crystal, space group, theory, result
Au5Ga2Zn5, P-1, r2SCAN, N(E_F) including spin-orbit coupling 0.28 per eV per atom
CaHfN4Y2, P2/m, r2SCAN, N(E_F) including spin-orbit coupling 0.008 per eV per atom; SOC-corrected cohesive energy 6.22 eV per atom